{"compound": "GaMg2SbO6", "space_group": "No. 146", "system": "calculated at 600 K", "method": "r2SCAN", "lattice thermal conductivity κL [W/m-K]": 5.7, "lattice thermal conductivity κl in the absence of isotopic disorder [W/m-K]": 5.7, "lattice thermal conductivity at a grain size of 100 nm [W/m-K]": 4.1, "lattice component of thermal diffusivity [mm²/s]": 1.5, "isochoric heat capacity per unit volume [MJ/(m³ K)]": 3.66, "anharmonic phonon line width in % of frequency (heat-capacity-weighted average)": 2.8}
{"compound": "MnAl (manganese aluminum)", "space_group": "No. 123", "system": "up-up-down spin configuration", "method": "LDA", "density of states within about 0.4 eV of the Fermi energy [states/eV per atom]": 0.893, "spin polarization near the Fermi level [%]": -1.05, "largest local magnetic moment (spin contribution) [Bohr magnetons]": 2.131, "energy relative to the solution from a ferromagnetic initial guess [meV per Mn atom]": 108.7, "experiment": "MnAl (τ, P4/mmm): ordered moment 1.94 μB (for Mn)"}
{"compound": "(10-14) ZnMgLi3 surface", "space_group": "No. 160", "method": "r2SCAN", "surface energy γ [J m-2]": 0.68}
{"compound": "Co0.25Mn0.75Sn2", "space_group": "No. 140", "system": "chemically disordered alloy", "method": "r2SCAN", "cell volume per atom [A^3/atom]": 20.4}